Calculated properties

Compound  Symmetry  Case  Theory  Remark  Result
Ag2BeSnSe4  I-42m  Be on Sn's site, in the growth that favours it most  r2SCAN+rVV10 with HSE06 band edges  further charges may be stable  charge-state 0 formation energy (E_F at the VB maximum) 1.02 eV; charge-state -2 formation energy (E_F at the VB maximum) 2.05 eV
aragonite-type PbCO3  -  Cl_O center, site 4c at 0.1 0.25 0.59, in the growth that favours it most  r2SCAN with HSE06 band edges  -  charge-state 0 formation energy (E_F at the VB maximum) 3.00 eV; charge-state -1 formation energy (E_F at the VB maximum) 5.08 eV
Cu2SiS3  Cmc2_1, No. 36  Si_S center, site 4a at 0 0.34 0.84, in the growth that favours it most  r2SCAN with HSE06 band edges  further charges may be stable  charge-state 0 formation energy (E_F at the VB maximum) 1.73 eV; charge-state -1 formation energy (E_F at the VB maximum) 2.79 eV; charge-state -2 formation energy (E_F at the VB maximum) 4.69 eV
zinc-blende Ge0.5Si0.5  F-43m, No. 216  F_i center, in the growth that favours it most  r2SCAN with HSE06 band edges  -  charge-state -1 formation energy (E_F at the VB maximum) 2.76 eV
Ba3NF3  P2_1/m, No. 11  H_i center, in equilibrium with the phases into which the crystal would decompose  r2SCAN with HSE06 band edges  -  charge-state +1 formation energy (E_F at the VB maximum) -1.22 eV; charge-state -1 formation energy (E_F at the VB maximum) 2.15 eV
B-Ta2O5  C2/c, No. 15  Er_Ta center, in the growth that favours it most  r2SCAN with HSE06 band edges  further charges may be stable  charge-state 0 formation energy (E_F at the VB maximum) 4.57 eV; charge-state -1 formation energy (E_F at the VB maximum) 5.41 eV; charge-state -2 formation energy (E_F at the VB maximum) 6.59 eV
HgCuAgSiS4  I-4, No. 82  V_Si center, in the growth that favours it most  r2SCAN with HSE06 band edges  -  charge-state +3 formation energy (E_F at the VB maximum) 1.70 eV; charge-state +2 formation energy (E_F at the VB maximum) 1.76 eV; charge-state +1 formation energy (E_F at the VB maximum) 2.52 eV; charge-state 0 formation energy (E_F at the VB maximum) 2.79 eV; charge-state -2 formation energy (E_F at the VB maximum) 4.62 eV
Al2CaTe4  P4/nbm, No. 125  Al_Te center, in the growth that favours it most  r2SCAN+rVV10 with HSE06 band edges  -  charge-state +3 formation energy (E_F at the VB maximum) 1.23 eV; charge-state +2 formation energy (E_F at the VB maximum) 1.55 eV; charge-state +1 formation energy (E_F at the VB maximum) 1.85 eV; charge-state -1 formation energy (E_F at the VB maximum) 4.73 eV; charge-state -2 formation energy (E_F at the VB maximum) 6.51 eV; charge-state -3 formation energy (E_F at the VB maximum) 9.04 eV
Ca2P2S6  P2_1/c, No. 14  V_P center, in the growth that favours it most  r2SCAN with HSE06 band edges  -  charge-state +3 formation energy (E_F at the VB maximum) -0.23 eV; charge-state +1 formation energy (E_F at the VB maximum) -0.42 eV; charge-state 0 formation energy (E_F at the VB maximum) 2.00 eV; charge-state -1 formation energy (E_F at the VB maximum) 4.18 eV; charge-state -2 formation energy (E_F at the VB maximum) 7.13 eV
Hf3GeO8  P-43m, No. 215  V_Hf center, in the growth that favours it most  r2SCAN with HSE06 band edges  -  charge-state +2 formation energy (E_F at the VB maximum) 5.25 eV; charge-state +1 formation energy (E_F at the VB maximum) 6.33 eV; charge-state -1 formation energy (E_F at the VB maximum) 8.63 eV; charge-state -4 formation energy (E_F at the VB maximum) 14.10 eV
PrCsS2  R-3m, No. 166  F_S center, in the growth that favours it most  r2SCAN+rVV10 with HSE06 band edges  further charges may be stable  charge-state +1 formation energy (E_F at the VB maximum) -2.03 eV; charge-state 0 formation energy (E_F at the VB maximum) 0.93 eV
RbCs2Ge2Br7  C2/m, No. 12  As_Ge center, in equilibrium with the phases into which the crystal would decompose  r2SCAN+rVV10 with HSE06 band edges  -  charge-state +1 formation energy (E_F at the VB maximum) 1.23 eV; charge-state -1 formation energy (E_F at the VB maximum) 3.06 eV